Task: estimate the the study of a defect (r2SCAN, against HSE06's band edges) result for H_i in Ag2CuTaTe4 in #111.
Answer: mid-gap defect formation energy in the most favourable chemical-potential limit 1.84 eV

Q: What does r2SCAN+rVV10 shifted to the HSE06 gap give for C24H18Cl2N4O2 in P-1?
A: The calculated energy difference ΔE (absorption onset minus band gap) is 0.00 eV, the absorption threshold for vertical transitions at α = 10 μm⁻¹ is 2.00 eV and the η_max of an ideal 0.5 μm thick solar cell (direct transitions only) is 23.5 %.

Task: estimate the PBEsol result for Mg3CdO4 in Imm2.
Answer: formation energy per atom -2.3 eV/atom

Task: estimate the r2SCAN with HSE06 band edges result for Se_As in Hf2RhIrAs2 in #6 (1b site (0.12, 0.5, 0.88), under growth conditions most favorable to the defect).
Answer: formation energy (charge +1, Fermi level at VBM) 0.81 eV and formation energy (charge 0, Fermi level at VBM) 1.37 eV

Q: What does r2SCAN give for RuZnAl2 in #225?
A: The ρ_calc is 6.67 g/cm^3, the cohesive energy (E_coh) is 4.04 eV/atom and the N(EF) is 0.478 per eV per atom.

Q: What does r2SCAN give for Fe2CrAl in #99?
A: The plasma energy is 2.03 eV, the Fermi-surface rms average of vF is 2.12 ×10⁵ m/s, the resistivity–mean free path product (ρλ) is 28.8 ×10⁻¹⁶ Ω m², the ωp,min is 2.02 eV, the maximum plasma energy ħω_p is 2.04 eV and the ρλ along the most favorable axis is 27.4 ×10⁻¹⁶ Ω m².

Task: estimate the AM05 result for Al5BP6 in C2/m.
Answer: V/N 15 Å^3/atom

Task: estimate the r2SCAN+rVV10 result for RbSbTe2 in #166.
Answer: calculated electronic band gap 0.9 eV

Q: What does r2SCAN give for SrLa3Ni in Pm-3m?
A: The PDOS(EF) of strontium 4d orbitals per eV per atom of Sr is 0.86, the PDOS(EF) of lanthanum 5d orbitals per eV per atom of La is 1.65, the PDOS(EF) of lanthanum 4f orbitals per eV per atom of La is 0.14 and the PDOS(EF) of nickel 3d orbitals per eV per atom of Ni is 0.40.

Q: What does HSE06+SOC give for holes in Sr2CaMoO6 in #59?
A: The S (300 K, doping 1e+18 cm⁻³) is 640 uV/K, the S (300 K, doping 1e+19 cm⁻³) is 442 uV/K, the S (300 K, doping 1e+20 cm⁻³) is 252 uV/K and the S (300 K, doping 1e+21 cm⁻³) is 95 uV/K.

Task: estimate the r2SCAN with HSE06 band edges result for Mg on In's site in CuInHfS4 in Imma.
Answer: trap level Et − Ev (0/−) 0.02 eV and trap depth Ec − Et (0/−) 1.28 eV

Q: What does r2SCAN give for Sc2Ru5B2As in #127?
A: The R at λ = 450 nm is 46 %, the R at λ = 550 nm is 45 %, the R at λ = 633 nm is 48 % and the R at λ = 650 nm is 48 %.